Calculated properties

According to r2SCAN, TaMnCoAl (F-43m) has a modulus of rigidity of 146 GPa, a modulus of elasticity of 360 GPa, a negative ratio of transverse to axial strain of 0.24, a theoretical density of 10.4 g cm⁻³, a bulk modulus −V(∂P/∂V) of 228 GPa and a universal elastic anisotropy index of 0.00. At the r2SCAN level, Sr4Bi6O19 (I23) shows a modulus of rigidity of 30.9 GPa, a modulus of elasticity of 78.0 GPa, a negative ratio of transverse to axial strain of 0.26, a theoretical density of 6.91 g cm⁻³, a bulk modulus −V(∂P/∂V) of 54.5 GPa and a universal elastic anisotropy index of 1.7. According to r2SCAN+rVV10, BaCuTe2 (P4/nmm) has a modulus of rigidity of 15.7 GPa, a modulus of elasticity of 41.9 GPa, a negative ratio of transverse to axial strain of 0.33, a theoretical density of 6.24 g cm⁻³, a bulk modulus −V(∂P/∂V) of 40.9 GPa and a universal elastic anisotropy index of 1.4. According to r2SCAN, CaGaO(BO3) (Ccc2) has a modulus of rigidity of 27.1 GPa, a modulus of elasticity of 73.6 GPa, a negative ratio of transverse to axial strain of 0.36, a theoretical density of 3.26 g cm⁻³, a bulk modulus −V(∂P/∂V) of 87.5 GPa and a universal elastic anisotropy index of 1.3. According to r2SCAN+rVV10, NaIrSi (P4/nmm) has a modulus of rigidity of 42 GPa and a modulus of elasticity of 104 GPa. At the r2SCAN level, CeMnNi4 (F-43m) shows a modulus of rigidity of 63 GPa and a modulus of elasticity of 166 GPa. At the r2SCAN level, Ta5W (Cmmm) shows a modulus of rigidity of 68.4 GPa, a modulus of elasticity of 186 GPa, a negative ratio of transverse to axial strain of 0.36, a theoretical density of 17.1 g cm⁻³, a bulk modulus −V(∂P/∂V) of 217 GPa and a universal elastic anisotropy index of 0.04. According to r2SCAN+U, Ca2CrF6 (P21/c) has a modulus of rigidity of 13.9 GPa, a modulus of elasticity of 37.2 GPa, a negative ratio of transverse to axial strain of 0.34, a theoretical density of 2.79 g cm⁻³, a bulk modulus −V(∂P/∂V) of 37.1 GPa and a universal elastic anisotropy index of 3.0. According to r2SCAN, Ba2ReO5 (Pnma) has a modulus of rigidity of 43.4 GPa, a modulus of elasticity of 111 GPa, a negative ratio of transverse to axial strain of 0.28, a theoretical density of 7.38 g cm⁻³, a bulk modulus −V(∂P/∂V) of 86.1 GPa and a universal elastic anisotropy index of 0.13. At the r2SCAN level, CoNiP2 (Pmc21) shows a modulus of rigidity of 77.8 GPa, a modulus of elasticity of 202 GPa, a negative ratio of transverse to axial strain of 0.30, a theoretical density of 6.31 g cm⁻³, a bulk modulus −V(∂P/∂V) of 166 GPa and a universal elastic anisotropy index of 0.66. According to r2SCAN, YPd6Sb (P4/mmm) has a modulus of rigidity of 42.1 GPa, a modulus of elasticity of 115 GPa, a negative ratio of transverse to axial strain of 0.37, a theoretical density of 10.6 g cm⁻³, a bulk modulus −V(∂P/∂V) of 149 GPa and a universal elastic anisotropy index of 2.2. According to r2SCAN, Ti10CoAs5 (I422) has a modulus of rigidity of 80.4 GPa, a modulus of elasticity of 204 GPa, a negative ratio of transverse to axial strain of 0.27, a theoretical density of 6.16 g cm⁻³, a bulk modulus −V(∂P/∂V) of 146 GPa and a universal elastic anisotropy index of 0.51. According to r2SCAN, Sc5Hf2Ta3Os10 (Immm) has a modulus of rigidity of 124 GPa and a modulus of elasticity of 317 GPa. According to r2SCAN, Pd2CuAgAu4 (P4/mmm) has a modulus of rigidity of 32.2 GPa, a modulus of elasticity of 90.2 GPa, a negative ratio of transverse to axial strain of 0.40, a theoretical density of 15.1 g cm⁻³, a bulk modulus −V(∂P/∂V) of 153 GPa and a universal elastic anisotropy index of 2.0. According to r2SCAN+U, BaCuZnF7 (P21/c) has a modulus of rigidity of 31 GPa and a modulus of elasticity of 81 GPa. At the r2SCAN+U level, CdMn2O4 (I41/amd) shows a modulus of rigidity of 38.9 GPa, a modulus of elasticity of 106 GPa, a negative ratio of transverse to axial strain of 0.37, a theoretical density of 5.66 g cm⁻³, a bulk modulus −V(∂P/∂V) of 131 GPa and a universal elastic anisotropy index of 2.4. At the r2SCAN level, MnPd8 (I4/mmm) shows a modulus of rigidity of 63 GPa and a modulus of elasticity of 169 GPa. At the r2SCAN level, Zr3Co2RuGa3 (P-62m) shows a modulus of rigidity of 68.4 GPa, a modulus of elasticity of 178 GPa, a negative ratio of transverse to axial strain of 0.30, a theoretical density of 8.12 g cm⁻³, a bulk modulus −V(∂P/∂V) of 150 GPa and a universal elastic anisotropy index of 0.11. According to r2SCAN, PtGeTe (Pca21) has a modulus of rigidity of 72.0 GPa, a modulus of elasticity of 180 GPa, a negative ratio of transverse to axial strain of 0.25, a theoretical density of 10.5 g cm⁻³, a bulk modulus −V(∂P/∂V) of 119 GPa and a universal elastic anisotropy index of 0.25. According to r2SCAN, Y2Pt6Si (R-3m) has a modulus of rigidity of 63.8 GPa, a modulus of elasticity of 172 GPa, a negative ratio of transverse to axial strain of 0.34, a theoretical density of 14.4 g cm⁻³, a bulk modulus −V(∂P/∂V) of 183 GPa and a universal elastic anisotropy index of 0.31. At the r2SCAN+rVV10 level, HfGe (Pnma) shows a modulus of rigidity of 76 GPa and a modulus of elasticity of 193 GPa. According to r2SCAN, VPN3 (Amm2) has a modulus of rigidity of 81.2 GPa, a modulus of elasticity of 215 GPa, a negative ratio of transverse to axial strain of 0.32, a theoretical density of 3.35 g cm⁻³, a bulk modulus −V(∂P/∂V) of 197 GPa and a universal elastic anisotropy index of 1.7. At the r2SCAN level, V3ZnC2 (P63/mmc) shows a modulus of rigidity of 135 GPa, a modulus of elasticity of 330 GPa, a negative ratio of transverse to axial strain of 0.22, a theoretical density of 6.15 g cm⁻³, a bulk modulus −V(∂P/∂V) of 194 GPa and a universal elastic anisotropy index of 0.16. According to r2SCAN, Ti2Pd3Sn (P-3m1) has a modulus of rigidity of 23.4 GPa, a modulus of elasticity of 66.8 GPa, a negative ratio of transverse to axial strain of 0.43, a theoretical density of 9.00 g cm⁻³, a bulk modulus −V(∂P/∂V) of 151 GPa and a universal elastic anisotropy index of 14. According to r2SCAN, sodalite-type LaB3C3 has a modulus of rigidity of 215 GPa and a modulus of elasticity of 504 GPa. According to r2SCAN, Pr3GeO5(PO4) (P21/c) has a modulus of rigidity of 54.6 GPa, a modulus of elasticity of 140 GPa, a negative ratio of transverse to axial strain of 0.29, a theoretical density of 5.70 g cm⁻³, a bulk modulus −V(∂P/∂V) of 105 GPa and a universal elastic anisotropy index of 0.65. At the r2SCAN+U level, LiLa2FeO6 (R-3) shows a modulus of rigidity of 65.4 GPa, a modulus of elasticity of 168 GPa, a negative ratio of transverse to axial strain of 0.28, a theoretical density of 6.43 g cm⁻³, a bulk modulus −V(∂P/∂V) of 127 GPa and a universal elastic anisotropy index of 0.51. At the r2SCAN level, Ca4Al6O12S (I-43m) shows a modulus of rigidity of 31.5 GPa, a modulus of elasticity of 85.1 GPa, a negative ratio of transverse to axial strain of 0.35, a theoretical density of 2.47 g cm⁻³, a bulk modulus −V(∂P/∂V) of 95.3 GPa and a universal elastic anisotropy index of 0.33. According to r2SCAN, La4TaN5 (I4) has a modulus of rigidity of 69.0 GPa, a modulus of elasticity of 174 GPa, a negative ratio of transverse to axial strain of 0.26, a theoretical density of 7.96 g cm⁻³, a bulk modulus −V(∂P/∂V) of 121 GPa and a universal elastic anisotropy index of 0.17. At the r2SCAN+U level, Zn2Ni3O8 (C2/m) shows a modulus of rigidity of 57 GPa and a modulus of elasticity of 153 GPa. At the r2SCAN level, Ti6Ru8Sb3 (P3m1) shows a modulus of rigidity of 102 GPa and a modulus of elasticity of 262 GPa. According to r2SCAN, TiTaPt2 (Cmmm) has a modulus of rigidity of 114 GPa, a modulus of elasticity of 294 GPa, a negative ratio of transverse to axial strain of 0.29, a theoretical density of 16.3 g cm⁻³, a bulk modulus −V(∂P/∂V) of 236 GPa and a universal elastic anisotropy index of 0.99.